According to PET-MAD-S 1.6 (machine-learned potential), B2In2N5Sc (No. 8) has a volume of 11 Å³/atom.
According to r2SCAN0, palmierite-type Ba3Nb2O8 has a calculated least direct gap of 7.43 eV, a density of 5.38 g/cm³ and an energy above competing phases of 30 meV/atom.
According to r2SCAN+rVV10, a tetragonal InGaP2(100) [zincblende (110)]/tetragonal ZnSnAs2(110) stack has a work of separation of 1.71 J/m², a shortest distance across of 2.35 Å and an interface dipole of 0.195 eV.
At the r2SCAN level, AlGeO5Y (No. 55) shows an energy above competing phases of 16 meV/atom and a cohesive energy of 6.22 eV/atom.
At the r2SCAN level, In4Zn (No. 87) shows a mean Bader charge (Zn) of -0.08 e and a mean Bader charge (In) of 0.02 e.
According to r2SCAN, ClO4PrS (No. 14) (at T = 300 K) has a lattice thermal conductivity (a) of 1.1 W/(m K), a lattice thermal conductivity (b) of 1.1 W/(m K) and a lattice thermal conductivity (c) of 0.91 W/(m K).
At the HSE06+SOC level, holes in As3Ga4N (No. 215) shows a highest power factor over relaxation time (with a coefficient of at least 100 microvolt per K, 300 K) of 5.7 ×10¹⁰ W/(m K² s).
At the r2SCAN level, L21 Au2GdIn shows an absorption of a small sphere in water (400 to 700 nm) of 28 μm²/μm³ and an absorption of a small sphere in water (700 to 1350 nm) of 3.1 μm²/μm³.
According to r2SCAN, Tl2Ag2PtO6 (C2/m) has an electron mass (at 17° from the normal to the ab plane) of 0.40 m_e, an electron mass (along b) of 0.59 m_e and an electron mass (at 17° from a) of 0.78 m_e.
At the DD-RSH-CAM level, Na_{i} in cubic diamond (carbon) (remark: further charges may be stable) shows a zero phonon line (hole capture at charge 0) of 4.08 eV, a relaxation energy (hole capture at charge 0) of 1.28 eV, a mean phonon energy (hole capture at charge 0) of 58 meV, a lower bound on the Huang Rhys factor (hole capture at charge 0) of 22.1, a classical barrier to nonradiative capture (hole capture at charge 0) of 1.52 eV and an emission peak if radiative (hole capture at charge 0) of 2.79 eV.
At the r2SCAN level, Sm2UN4 (Pbam) shows a formation energy of -1.8 eV/atom.
According to r2SCAN+rVV10 with HSE06 band edges, the monoclinic BiVO4(010)/SiO2(001) [P4_12_12] interface has a valence offset (film less substrate) of 1.28 eV and a conduction offset (film less substrate) of -3.14 eV.
At the r2SCAN level, Nb3Sb(PO4)6 (R3) (remark: signs depend on the cell's orientation) shows an electrons' part of the Pockels coefficient (r33) of -1.37 pm/V, an electrons' part of the Pockels coefficient (r22) of 1.51 pm/V, an electrons' part of the Pockels coefficient (r41) of 0.00 pm/V, an electrons' part of the Pockels coefficient (r11) of -0.24 pm/V, an electrons' part of the Pockels coefficient (r13) of 0.66 pm/V and an electrons' part of the Pockels coefficient (r51) of 0.69 pm/V.
At the r2SCAN+rVV10 level, Cl2O3TeZn2 (No. 56) shows a field gradient Vzz (Te) of -47.1 ×10²¹ V/m² and a field gradient's asymmetry (Te) of 0.11.
According to r2SCAN, AuLa2Ru (No. 10) has a states at the Fermi level of 0.52 per eV per atom.
According to r2SCAN, AuLi4NaO4 (No. 12) has an energy above hull of 3 meV/atom, a cohesive energy of 3.80 eV/atom, a density of 4.78 g/cm³ and a formation energy with spin-orbit coupling of -1.596 eV/atom.
According to r2SCAN+rVV10, a random alloy of AgAlTe1.25S0.75 (I-42d) has a formation energy of -0.5 eV/atom.
According to r2SCAN+rVV10, RbSbSr (No. 62) has a nearest neighbours (Sr–Sb) of 3.32 Å and a nearest neighbours (Rb–Sb) of 3.73 Å.
At the PBEsol level, TiIrCoAl (F-43m) (at 8 GPa) (remark: without LO-TO splitting) shows a highest zone-center phonon frequency of 350 cm-1.
According to r2SCAN, Co2Sb2VY (No. 31) has a formation energy of -0.5 eV/atom.
At the r2SCAN+rVV10 with HSE06 band edges level, the ML MoTe2/Zr(0001) interface (remark: this method failed a lab check: a barrier's change between two contacts, against spectra) shows an electron barrier of 0.584 eV and a hole barrier of 0.792 eV.
According to r2SCAN+U, Zr3TiF15 (C2/c) has a mean Bader charge (Zr) of 2.95 e, a mean Bader charge (Ti) of 2.26 e and a mean Bader charge (F) of -0.74 e.
According to r2SCAN with HSE06 band edges, a WRh3/GaP(001) stack (remark: this method failed its lab check) has an electron barrier of 1.25 eV and a hole barrier of 0.99 eV.
At the r2SCAN+rVV10 level, AlAsGa2Te3 (No. 8) (at T = 600 K) shows a lattice thermal conductivity (a) of 2.2 W/(m K), a lattice thermal conductivity (b) of 3.9 W/(m K) and a lattice thermal conductivity (c) of 2.0 W/(m K).
At the r2SCAN level, La3Au2 (I4/mmm) shows a formation energy of -0.7 eV/atom.
At the optB88-vdW level, AsAuPdSbSr (No. 129) shows a formation energy of -0.7 eV/atom.
At the HSE06 level, Li_{i} in monoclinic hafnium oxide (remark: shallow levels aren't counted) shows a highest stable charge of 1 e.
According to HSE06, O4Pd2Rb3 (No. 63) has a calculated least direct gap of 0.62 eV.
At the r2SCAN with HSE06 band edges level, S on O's site in LaSb5O12 (R-3m) (site 18h at 0.13 0.87 0.72, in the growth that favours it most) (remark: further charges may be stable) shows a formation energy with Fermi level at valence band top (charge +4) of -3.52 eV, a formation energy with Fermi level at valence band top (charge +3) of -1.33 eV, a formation energy with Fermi level at valence band top (charge +2) of -0.74 eV, a formation energy with Fermi level at valence band top (charge +1) of 0.46 eV and a formation energy with Fermi level at valence band top (charge 0) of 1.57 eV.
At the r2SCAN+rVV10 level, C6H6N2O5 (No. 2) shows an energy above hull of 223 meV/atom, a cohesive energy of 4.97 eV/atom and a density of 1.80 g/cm³.
At the HSE06 level, chalcopyrite CdGeP2 (I-42d) (-0.5% uniaxial strain along [001]) shows a calculated band gap of 1.7 eV. As measured, CdGeP2 (chalcopyrite, I-42d) has a band gap of 1.72 eV (300 K, direct, undoped).
At the r2SCAN level, Al3CuMn2 (No. 123) shows a volume of 14 Å³/atom.